{"compound": "O6 Sb1 Sr2 Y1", "space_group": "I4/m, No. 87", "method": "MACE-MPA-0 (machine-learned potential)", "cell volume V (Z = 2) [Å³]": 290.6}
{"compound": "I4 K2 Mg1", "space_group": "I4/mmm, No. 139", "method": "PBE", "cell volume V [Å³]": 608.7, "number of formula units Z": 2, "volume per atom [Å³]": 43.48}